Computed values

orthorhombic ZrAlSb (space group Pnma, orthorhombic) by PBEsol -> total spin moment per formula unit 0.00 μB
hexagonal YNbN2 (space group P63/mmc, hexagonal) by r2SCAN -> total spin moment per formula unit 0.00 μB
orthorhombic silver nickelate (AgNiO2) (space group Cmcm, orthorhombic) by LDA -> total spin moment per formula unit 0.00 μB
trigonal LiPdGa (space group P3m1, trigonal) by r2SCAN -> total spin moment per formula unit 0.00 μB
cubic Mn2ZrSn (space group Fm-3m, cubic) by r2SCAN -> total spin moment per formula unit 6.06 μB
MgScCo3Ni (space group R3m) by r²SCAN+rVV10 -> total spin moment per formula unit 4.00 μB
tetragonal MnRuGa3 (space group P-4c2, tetragonal) by PBE (remark: another spin order may be lower) -> total spin moment per formula unit 3.52 μB
trigonal Hg3(BF4)2F4 (space group P-3c1, trigonal) by HSE06+D3 -> total spin moment per formula unit 0.00 μB
rhombohedral Pd3PtAl3Si (space group R3, rhombohedral) by r2SCAN -> total spin moment per formula unit 0.00 μB
orthorhombic Hf6MnAu2 (space group Pmc21, orthorhombic) by r2SCAN -> total spin moment per formula unit 0.00 μB
BiCuVO6 (space group P21/m) by r²SCAN+rVV10 -> total spin moment per formula unit 0.00 μB
HfTiPd2 (space group I4/mmm) by r2SCAN -> total spin moment per formula unit 0.00 μB